Computed values

crystal, space group, functional, result
Y2FeIrO7, "Imma, no. 74", r2SCAN+U, resistivity times mean free path along worst axis 728 ×10⁻¹⁶ Ω m²; spin polarisation of current 100 %
ScMnPdPt, "Pmmm, no. 47", r²SCAN, resistivity times mean free path along worst axis 21.6 ×10⁻¹⁶ Ω m²
Mg2Ir2Sn, "Immm, no. 71", r²SCAN, resistivity times mean free path along worst axis 17.9 ×10⁻¹⁶ Ω m²
BaMgSnSb2, "Cmc21, no. 36", r2SCAN+rVV10, resistivity times mean free path along worst axis 297 ×10⁻¹⁶ Ω m²